Calculated properties

Task: estimate the HSE06 hybrid DFT result for migration of the W interstitial in diamond-cubic silicon (q = +1, unpaired electrons: 1) (remark: If the spin changes on the way, to 3 unpaired electrons, the barrier in r2SCAN could be as low as 2.05 eV; If the spin changes on the way, to 3 unpaired electrons, the barrier in HSE06 could be as low as 1.92 eV).
Answer: 3D migration energy barrier Em 2.14 eV

Q: What does HSE06 hybrid DFT give for migration of the La interstitial in zinc-blende ZnTe (q = +3) (remark: The r2SCAN search in the smaller supercell gave a path whose top lies 0.3 eV above this path's highest saddle in that same cell)?
A: The 3D migration energy barrier Em is 0.64 eV.